Simulation summary

Crystal	Symmetry	Method	Result
BiSb3Te6	R-3m	r2SCAN+rVV10	u_rms,∥c(Bi, 298 K) 0.139 Å; root mean square atomic displacement (Bi, ⊥ c, 298 K) 0.119 Å; u_rms,∥c(Sb, 298 K) 0.148 Å; root mean square atomic displacement (Sb, ⊥ c, 298 K) 0.122 Å; u_rms,∥c(Te, 298 K) 0.117 Å; root mean square atomic displacement (Te, ⊥ c, 298 K) 0.114 Å
Cu2MgSnTe4	P-42m	r2SCAN+rVV10	u_rms,∥c(Te, 298 K) 0.113 Å; root mean square atomic displacement (Te, ⊥ c, 298 K) 0.117 Å
KOsF6	R-3	r²SCAN	u_rms,∥c(K, 298 K) 0.151 Å; root mean square atomic displacement (K, ⊥ c, 298 K) 0.166 Å; u_rms,∥c(Os, 298 K) 0.121 Å; root mean square atomic displacement (Os, ⊥ c, 298 K) 0.121 Å; u_rms,∥c(F, 298 K) 0.178 Å; root mean square atomic displacement (F, ⊥ c, 298 K) 0.164 Å
protoenstatite (MgSiO3)	-	r²SCAN	u_rms(Mg) along a at 298 K 0.079 Å; rms displacement of Mg along the b axis at 298 K 0.077 Å; u_rms,∥c(Mg, 298 K) 0.069 Å; u_rms(Si) along a at 298 K 0.059 Å; rms displacement of Si along the b axis at 298 K 0.067 Å; u_rms,∥c(Si, 298 K) 0.060 Å
Zn4InGaO7	P63/mmc	r²SCAN	u_rms,∥c(Zn, 298 K) 0.082 Å; root mean square atomic displacement (Zn, ⊥ c, 298 K) 0.083 Å; u_rms,∥c(In, 298 K) 0.083 Å; root mean square atomic displacement (In, ⊥ c, 298 K) 0.061 Å; u_rms,∥c(Ga, 298 K) 0.075 Å; root mean square atomic displacement (Ga, ⊥ c, 298 K) 0.064 Å
Mg3Nb6O11	P-3m1	r²SCAN	u_rms,∥c(Mg, 298 K) 0.064 Å; root mean square atomic displacement (Mg, ⊥ c, 298 K) 0.071 Å; u_rms,∥c(Nb, 298 K) 0.051 Å; root mean square atomic displacement (Nb, ⊥ c, 298 K) 0.051 Å; u_rms,∥c(O, 298 K) 0.068 Å; root mean square atomic displacement (O, ⊥ c, 298 K) 0.069 Å
SrHBr	P4/nmm	r²SCAN	u_rms,∥c(Sr, 298 K) 0.122 Å; root mean square atomic displacement (Sr, ⊥ c, 298 K) 0.096 Å; u_rms,∥c(H, 298 K) 0.163 Å; root mean square atomic displacement (H, ⊥ c, 298 K) 0.159 Å; u_rms,∥c(Br, 298 K) 0.125 Å; root mean square atomic displacement (Br, ⊥ c, 298 K) 0.113 Å
LaPtSbO6	P312	r²SCAN	u_rms,∥c(O, 298 K) 0.091 Å; root mean square atomic displacement (O, ⊥ c, 298 K) 0.083 Å